According to r2SCAN, CuMoO4 (space group P-1, #2) has a total magnetic moment per formula unit of 1.00 μB. At the HSEsol level, L11 AgSbTe2 shows a total magnetic moment per formula unit of 0.00 μB. At the HSE06 level, CsLiF2 (space group C2/c, #15) shows a total magnetic moment per formula unit of 0.00 μB. At the r2SCAN level, Ca2Co20CuB6 (space group Fm-3m) shows a total magnetic moment per formula unit of 28.83 μB.